{"formula": "IrZrSi", "sg": "P6̄2m, No. 189", "xc": "PET-MAD-S 1.6 (machine-learned potential)", "mean atomic volume [Å³ per atom]": 16.6}
{"formula": "CoCuF₅", "sg": "Immm, No. 71", "xc": "r2SCAN+U", "E_above_hull [meV/atom]": 88, "crystal density [g cm⁻³]": 4.02}
{"formula": "Ga₃CuEu", "sg": "I4mm, No. 107", "xc": "DFT-r2SCAN", "remark": "not the ground state", "mean density of states in a window of roughly ±0.2 eV centred on E_F [states/eV per atom]": 0.840, "spin polarization near the Fermi level [%]": 61.95, "highest spin magnetic moment among all atomic sites [μ_B]": 6.789}
{"formula": "MoGaO₄", "sg": "I4₁md, No. 109", "xc": "r2SCAN+U", "magnetization M [μB per atom]": 0.00}
{"formula": "SnZnAg₆", "sg": "Amm2, No. 38", "xc": "DFT-r2SCAN", "σ_abs/V for a small spherical nanoparticle in water at λ = 400–700 nm [μm²/μm³]": 17, "σ_abs/V for a small spherical nanoparticle in water at λ = 700–1350 nm [μm²/μm³]": 2.4}
{"formula": "Cu₂AgSbO₄", "sg": "C2/c, No. 15", "xc": "r2SCAN+rVV10", "crystal density [g cm⁻³]": 6.46, "energy above the lowest-energy combination of other phases [meV/atom]": 139, "crystal binding energy relative to isolated atoms [eV per atom]": 4.07}
{"formula": "film of Ta₂O₅(110) on Zn₃P₂(101)", "xc": "r2SCAN+rVV10 with HSE06 band edges", "valence-band offset (Ta₂O₅ minus Zn₃P₂) [eV]": -3.28, "conduction-band offset (Ta₂O₅ minus Zn₃P₂) [eV]": 0.24}
{"formula": "4H-SiC", "case": "complex of C on the Si site and vanadium incorporated on the Si sublattice", "xc": "DFT-r2SCAN", "E(0/+1) - E_VBM [eV]": 0.83, "acceptor ionization energy (−1/0) [eV]": 1.83}
{"formula": "ZrCuSiAs-type ZnLaAsO", "case": "(1 0 1) face", "xc": "r2SCAN+rVV10", "surface energy [J m-2]": 1.03}
{"formula": "GaZnTlCl₄", "sg": "P2₁/m, No. 11", "xc": "r2SCAN+rVV10", "electric field gradient V_zz at Tl [×10²¹ V/m²]": -5.70, "EFG asymmetry parameter η at the Tl site": 0.51, "electric field gradient V_zz at Zn [×10²¹ V/m²]": -1.21, "EFG asymmetry parameter η at the Zn site": 0.22, "absolute value of the nuclear quadrupole coupling constant of zinc [MHz]": 3.57, "Zn NQR frequency ν_NQR (highest line) [MHz]": 1.06}
{"formula": "AgAu5Sn4Sb4", "sg": "P-1", "case": "at 4 GPa", "xc": "revTPSS", "computed VBM–CBM gap [eV]": 0.00}
{"formula": "Li2(BH4)(NH2)", "sg": "R-3", "xc": "DFT-r2SCAN", "computed minimum direct band gap [eV]": 4.81}
{"formula": "YCa₂Ba", "sg": "P4/mmm, No. 123", "xc": "DFT-HSE06", "remark": "without LO-TO splitting", "top zone-centre optical mode [cm^-1]": 155}
{"formula": "ordered PbGe₀.₅Sn₀.₅", "sg": "P3m1, No. 156", "case": "biaxial ε_∥ = -1.6%, (0001) plane", "xc": "DFT-PBEsol", "remark": "doubtful", "strain energy E_s [meV/atom]": 4.310}
{"formula": "RhTiBaP₂", "sg": "I4̄m2, No. 119", "xc": "DFT-r2SCAN", "mean Bader basin volume V_Bader of Ba [Å^3]": 26.0, "mean Bader basin volume V_Bader of Ti [Å^3]": 10.1, "mean Bader basin volume V_Bader of Rh [Å^3]": 19.8, "mean Bader basin volume V_Bader of P [Å^3]": 24.1}
{"formula": "Zr2SbAs", "sg": "P63/mmc", "xc": "DFT-r2SCAN", "DOS at E_F [per eV per atom]": 0.28}